* tetragonal LaY₂Sc₂ (#127): PET-OMat-S (machine-learned potential) conventional cell volume 308.1 Å³, number of formula units Z 2, volume per atom 30.81 Å³
* tetragonal CuGaSn (#107): DFT-PBEsol conventional cell volume 107.6 Å³, number of atoms in the cell 6
* Ga2Al4As2PSb3 (Pm): PBE+D3(BJ) conventional cell volume (12 atoms) 304.0 Å³
* hexagonal SrCaOTe (#186): r2SCAN+D3(BJ)-ATM conventional cell volume 222.2 Å³, number of formula units Z 2
* Pd (Fm-3m): SevenNet-l3i5 (machine-learned potential) conventional cell volume (4 atoms) 61.85 Å³
* L12 Ni₃Fe: SevenNet-l3i5 (machine-learned potential) conventional cell volume (Z = 1) 44.28 Å³, volume per atom 11.07 Å³
* trigonal CaZn₂Sb₂ (#164): DFT-PBEsol conventional cell volume 124.1 Å³, number of atoms in the cell 5, volume per atom 24.82 Å³
* rhombohedral antimony: vdW-DF3-opt2 conventional cell volume (hexagonal axes) 187.1 Å³, number of atoms in the cell 6